Computed values

Within DFT (r2SCAN), As$_{2}$Ga$_{2}$O$_{7}$Sr (R32, #155) is found to have a strongest infrared line of 627 cm-1, a strongest infrared line's intensity of 1830 km/mol, a total infrared intensity of 6649 km/mol and a highest polar longitudinal frequency of 985 cm-1.
CaSr$_{5}$Te$_{6}$ (C2/m, #12) was studied in r2SCAN+rVV10 and r2SCAN, where its strongest infrared line equals 129 cm-1, its strongest infrared line's intensity equals 539 km/mol, its total infrared intensity equals 2105 km/mol and its highest polar longitudinal frequency equals 184 cm-1.
As$_{2}$MnSr$_{2}$ (Ibam, #72) was studied in r2SCAN+rVV10 and PBEsol+U, where its strongest infrared line equals 121 cm-1, its strongest infrared line's intensity equals 235 km/mol, its total infrared intensity equals 1157 km/mol and its highest polar longitudinal frequency equals 237 cm-1.
Within r2SCAN+rVV10 and r2SCAN, HfSnSe3 (Pnma) is found to have a strongest infrared line of 113 cm-1, a strongest infrared line's intensity of 600 km/mol, a total infrared intensity of 1360 km/mol and a highest polar longitudinal frequency of 223 cm-1.
TeSe2 (C2) was studied in r2SCAN+rVV10 and r2SCAN, where its strongest infrared line equals 112 cm-1, its strongest infrared line's intensity equals 136 km/mol, its total infrared intensity equals 277 km/mol and its highest polar longitudinal frequency equals 195 cm-1.
Cs$_{2}$H$_{4}$Zn (Pnma, #62) was studied in DFT (r2SCAN), where its strongest infrared line equals 635 cm-1, its strongest infrared line's intensity equals 1476 km/mol, its total infrared intensity equals 8068 km/mol and its highest polar longitudinal frequency equals 1529 cm-1.
GaVO4 (C2/m) was studied in DFT (r2SCAN), where its strongest infrared line equals 488 cm-1, its strongest infrared line's intensity equals 1828 km/mol, its total infrared intensity equals 8549 km/mol and its highest polar longitudinal frequency equals 1058 cm-1.
Within DFT (r2SCAN), F$_{5}$HfRb (Cmce, #64) is found to have a strongest infrared line of 461 cm-1, a strongest infrared line's intensity of 382 km/mol, a total infrared intensity of 1798 km/mol and a highest polar longitudinal frequency of 590 cm-1.
Within DFT (r2SCAN), AlH$_{5}$Sr (Pbcm, #57) is found to have a strongest infrared line of 716 cm-1, a strongest infrared line's intensity of 2394 km/mol, a total infrared intensity of 13600 km/mol and a highest polar longitudinal frequency of 1821 cm-1.
CuS$_{3}$SbSr (P2$_{1}$/m, #11) was studied in DFT (r2SCAN), where its strongest infrared line equals 134 cm-1, its strongest infrared line's intensity equals 1098 km/mol, its total infrared intensity equals 3656 km/mol and its highest polar longitudinal frequency equals 285 cm-1.
Within DFT (r2SCAN), barylite-1O (BaBe$_{2}$O$_{7}$Si$_{2}$) is found to have a strongest infrared line of 900 cm-1, a strongest infrared line's intensity of 1881 km/mol, a total infrared intensity of 9014 km/mol and a highest polar longitudinal frequency of 1097 cm-1.
Within r2SCAN+rVV10 and r2SCAN, Au$_{2}$GeS$_{3}$ (Cmc2$_{1}$, #36) is found to have a strongest infrared line of 389 cm-1, a strongest infrared line's intensity of 336 km/mol, a total infrared intensity of 950 km/mol and a highest polar longitudinal frequency of 423 cm-1.